Computed values

According to DFT (PBEsol), AuRhTa (I4mm) has a volume of the conventional unit cell (6 atoms) of 96.05 Å³.
According to DFT (r2SCAN), Rb4Hg2O (C2/m) has a volume of the conventional unit cell of 544.0 Å³, a number of atoms in the cell of 14 and a volume per atom of 38.86 Å³.
According to DFT (r2SCAN), CuNiSnY (F-43m) has a volume of the conventional unit cell (Z = 4) of 275.8 Å³.
At the DFT (PBEsol) level, AlIn₃Sb₂Te₆ (C2/m) shows a volume of the conventional unit cell of 711.2 Å³ and a number of formula units Z of 2.